Calculated properties

## calcium bismuth indium oxide CaBi₂InO₆ (R3)
r2SCAN meta-GGA results
effective density of valence states at 300 K: 1.1e+20 per cm³
distance to the next valence band of its spin: 0.87 eV
distance to the valence top of the other spin: 0.45 eV

## thallium palladium protactinium sulfide TlPdPaS₃ (Cmcm)
r2SCAN+rVV10 results
energy above hull: 0.0 meV/atom
cohesive energy: 5.08 eV/atom
density: 7.66 g/cm³
formation energy with spin-orbit coupling: -1.249 eV/atom

## Cr2AlC MAX phase (P63/mmc)
r2SCAN meta-GGA results
net moment: 0.00 μB/atom

## LiGeBO₄ (I4̄), point defect N_{O}
r2SCAN with HSE06 band edges results
zero phonon line (hole capture at charge -1): 3.53 eV
relaxation energy (hole capture at charge -1): 1.29 eV
mean phonon energy (hole capture at charge -1): 84 meV
lower bound on the Huang Rhys factor (hole capture at charge -1): 15.3
classical barrier to nonradiative capture (hole capture at charge -1): 0.98 eV
emission peak if radiative (hole capture at charge -1): 2.25 eV

## lithium vanadium oxide LiV₃O₆ (P1)
r2SCAN+U results
electron mass (at 19° from the normal to the bc plane): 5.5 m_e
electron mass (at 14° from c): 6.2 m_e
electron mass (at 18° from the normal to the ac plane): 20 m_e

## strontium tin oxide SrSnO₃ (R3̄)
r2SCAN meta-GGA results
electron density of states mass: 0.38 m_e
effective density of conduction states at 300 K: 5.8e+18 per cm³
distance to the next conduction band: 3.34 eV
hole mass: 3.0 m_e
hole density of states mass: 11 m_e
effective density of valence states at 300 K: 9.3e+20 per cm³

## PtOF₂ (Pca2₁)
r2SCAN+rVV10 and r2SCAN results
strongest Raman line: 651 cm-1
strongest Raman line percent of area: 21
strongest Raman line efficiency: 950 ×10⁻⁹ per cm per sr
total Raman efficiency: 4400 ×10⁻⁹ per cm per sr
mean electronic permittivity: 5.63

## bismuth chromium uranium oxide BiCrUO₆ (P3̄1c)
r2SCAN+U shifted to the HSE06 gap results
refractive index at long wavelengths: 2.29
electronic permittivity: 5.26
refractive index at 589 nm: 2.39
birefringence at long wavelengths: 0.112
birefringence at 589 nm: 0.121
Abbe number: 16